r2SCAN run on Ta₃Ni₄ (I4/mmm) finished: ε′(633 nm) = 16, ε″(633 nm) = 24
r2SCAN run on Mg₃Ir₃Cu₂B (P6̄2m) finished: dip position in the reflection spectrum = 470 nm, reflectance at the dip = 46 %
r²SCAN+rVV10 run on KBa₂O(010) surface (Cmme) finished: specific surface energy = 0.18 J/m^2
r2SCAN run on PdNiSi₄ (R3̄m) finished: ρph(300 K) in the ab plane = 19.61 μΩ·cm, e-ph resistivity at 300 K (I ∥ c) = 22.69 μΩ·cm, dimensionless electron–phonon coupling λel-ph = 0.524, conduction-electron mean free path at 300 K = 7.069 nm
r²SCAN+rVV10 run on Cs₄Bi₂CdCl₁₂ (R3̄m) finished: me* = 0.61 m₀
HSE06 run on ordered Si₁.₅Ge₀.₅C (Cmc2₁), +1% uniaxial strain along [100], other dimensions held finished: calculated band gap = 1.75 eV
HSE06+BSE run on BaN₃Cl (P2₁/m) finished: ground-state direct-exciton binding energy = 2.536 eV, optical reflectance for 589 nm light = 10.02 %, refractive index n (λ = 589 nm) = 1.927
r²SCAN+rVV10 run on a-As₂₃Ge₃₈Te₃₉ (remark: a learned potential made the glass) finished: density = 5.333 g/cm³, Young's modulus = 29.284 GPa, average coordination number = 3.047, average bond distance = 2.609 Å, formation energy relative to the pure elements = 0.077 eV atom⁻¹
r2SCAN run on SrMg₂Ti₂O₇ (Imm2) finished: me* = 2.30 m₀
r2SCAN run on delta′-SrSiO₃(102̄) surface (P2₁/c), outermost layer O (out of SrO), subsurface Sr (out of SrO) and Si, from the bulk band edges finished: valence band maximum below the vacuum level = 5.63 eV
r2SCAN run on W₅RuPt₄ (P4/mmm) finished: electric field gradient Vzz at Ru = 1.20 ×10²¹ V/m², asymmetry parameter of the electric field gradient at Ru = 0.00, modulus of the ruthenium nuclear quadrupole coupling e²Qq/h = 13.3 MHz, Ru NQR frequency ν_NQR (highest line) = 4.00 MHz
r2SCAN run on ZnGa₅ (P4/mmm) finished: CIELAB lightness = 97, CIE 1976 a* coordinate = 0.00, color parameter b* = 0.00, C* = 0.00
r2SCAN run on LaIrPtP₂ (P4/nmm) finished: average interband contribution to Im(ε) in the 800–2500 nm range = 23
r2SCAN run on GdBi₂O₄I (P4/mmm), at 300 K finished: κ_lat (a axis) = 8.1 W/m-K, κL,b = 8.1 W/m-K, c-axis lattice thermal conductivity = 1.4 W/m-K
r²SCAN+rVV10 run on LaFeO₃(100) on top of CsH(110) finished: work of separation = 0.854 J/m^2, shortest interatomic distance across the interface = 1.79 Å, interfacial dipole = 2.79 eV
r²SCAN+rVV10 with HSE06 band edges run on Cu2Al2Te3S (C2), N on Te's site, site 4c at 0.25 0.72 0.76 finished: (−/0) CTL above the VBM = 0.06 eV, (−/0) CTL below the CBM = 2.00 eV
HSE06 run on BaY2O4 (Cmcm) (remark: without LO-TO splitting) finished: highest optical phonon frequency at Γ = 584 1/cm
r2SCAN run on HfIrGa (Pnma) finished: Drude plasma energy ħΩ_p = 4.10 eV, vF,rms = 4.90 ×10⁵ m/s, resistivity–mean free path product (ρλ) = 15.1 ×10⁻¹⁶ Ω m², min. plasma freq. = 3.17 eV, maximum plasma frequency = 4.57 eV, ρλ product along the best axis = 11.8 ×10⁻¹⁶ Ω m²
r2SCAN run on rhombohedral Mn₅Al₈(101̄1) surface, outermost layer Mn₂Al, subsurface MnAl₂ and, on the other side, outermost layer Al, subsurface 2 Al finished: mean E_surf = 1.37 J/m^2, mean direction-averaged surface stress (tensile positive) = 1.0 N/m
r²SCAN+U run on Mg₂VO₃ (P3̄m1), at 600 K finished: heat-carrier mean free path (median) = 10 nm, median velocity of the phonons responsible for heat conduction = 4.2 km/s, median relaxation time of heat-carrying phonons = 2.6 ps
r2SCAN run on Ba₃MgIr₂O₉ (P3̄m1) finished: volume dependence of the magnetic moment, ∂ln m/∂ln V = 0.18, bulk modulus −V(∂P/∂V) = 149 GPa
r²SCAN+rVV10 run on CuInAt₄ (I4̄) finished: modulus of the indium nuclear quadrupole coupling e²Qq/h = 8.80 MHz, In NQR frequency ν_NQR (highest line) = 1.47 MHz, electric field gradient Vzz at At = 110 ×10²¹ V/m², asymmetry parameter of the electric field gradient at At = 0.67
PBEsol run on AgCu₂Sn (I4̄m2) finished: bulk modulus B = 118 GPa
r2SCAN run on ordered Cd₀.₈₇₅Zn₀.₁₂₅S (P3m1) finished: average volume per atom = 24.7 A^3/atom